Al2 Ta3 Zr3 [R32] by DFT (r2SCAN) → density of electronic states g(E) within roughly 0.4 eV on either side of the Fermi level 1.127 states/eV per atom
Ga11 Ti5 [P4mm], Nb at the Ti position (site 5 of 5), 10% Nb-doped by SOGGA → density of electronic states g(E) within roughly 0.4 eV on either side of the Fermi level 0.406 states/eV per atom
Ge1 Pd3 Sr2 [R-3m], neutral Sr-site vacancy, cell size N_atoms = 24 by DFT (PBEsol) → density of electronic states g(E) within roughly 0.4 eV on either side of the Fermi level 0.365 states/eV per atom
Pb1 Pt1 Se1 Te1 [Amm2] by rev-vdW-DF2 → density of electronic states g(E) within roughly 0.4 eV on either side of the Fermi level 0.539 states/eV per atom, ω_max(Γ) of the simulation cell 199.2 cm-1
Co4 Cu1 Ta1 [F-43m] by SCAN → density of electronic states g(E) within roughly 0.4 eV on either side of the Fermi level 0.915 states/eV per atom, spin polarization near the Fermi level -48.88 %, maximum spin magnetic moment on a single atom 1.632 μ_B
Pd3 Se2 Te8 Ti2 [P3m1], neutral Ti antisite on the Pd site (site 3 of 3), cell size N_atoms = 45 by HSE06+D3(BJ) → density of electronic states g(E) within roughly 0.4 eV on either side of the Fermi level 0.380 states/eV per atom
ordered Ba0.5Ca0.5N2 [C2], C at the N position (site 2 of 2), site fraction 1/16 by r2SCAN+SOC → density of electronic states g(E) within roughly 0.4 eV on either side of the Fermi level 0.440 states/eV per atom
Al7 Co2 Ge1 Mn6 [P4mm], far configuration by DFT (r2SCAN) → density of electronic states g(E) within roughly 0.4 eV on either side of the Fermi level 0.457 states/eV per atom, spin polarization near the Fermi level -21.25 %, net spin magnetic moment per cell 31.72 μ_B, maximum spin magnetic moment on a single atom 2.909 μ_B, energy of the pair relative to the two isolated defects 0.064 eV